Computed values

| Formula | Space group | System | Functional | Result |
|---|---|---|---|---|
| La-Mg-Pt compound LaMgPt | P-62m | (10-10) surface plane | r2SCAN | WF 2.67 eV |
| SrMg5Sn2 | Immm | - | r2SCAN | ε1 at 633 nm 5.8; absorptive part ε2 of the complex permittivity for 633 nm light 29 |
| TlIn2NpI6 | R3 | - | r2SCAN+U | convex hull distance ΔE_hull 31 meV atom⁻¹; density 4.95 g/cc |
| LiNbIrIn | F-43m | - | PBEsol | lowest zone-centre optic mode frequency (negative when imaginary) 170.5 cm⁻¹; double refraction (ne − no) 0.000 |
| CaNiPd | Imma | - | r2SCAN | imaginary part of the interband dielectric function at 0.5 eV 54; imaginary part of the interband dielectric function at 0.75 eV 47; imaginary part of the interband dielectric function at 1 eV 42; imaginary part of the interband dielectric function at 1.25 eV 30; imaginary part of the interband dielectric function at 1.5 eV 24; imaginary part of the interband dielectric function at 2 eV 16 |
| TiMo6 | R-3m | on the lattice of VMo6 | HSE06 | average DOS within approximately ±0.2 eV of the Fermi level 0.419 states/eV per atom |
| C13H23N3O3 | P1 | - | r2SCAN+rVV10 | compression modulus 13 GPa |
| beryllium nickel palladium oxide BeNiPdO4 | Imma | - | HSE06 | calculated Eg^dir 1.52 eV |